DFT results

crystal; space group; case; method; result
ordered Mg0.125Cd0.875Te; F-43m; -; r2SCAN+rVV10; "C11 52.7 GPa; C12 36.9 GPa; C44 19.2 GPa"
In2S3; I41/amd; (110) surface, ending in half a plane of In over In3S6; r2SCAN; "offset of occupied surface levels above the VB edge 0.25 eV; isotropic part of the surface stress tensor (positive for tension) 0.1 N/m"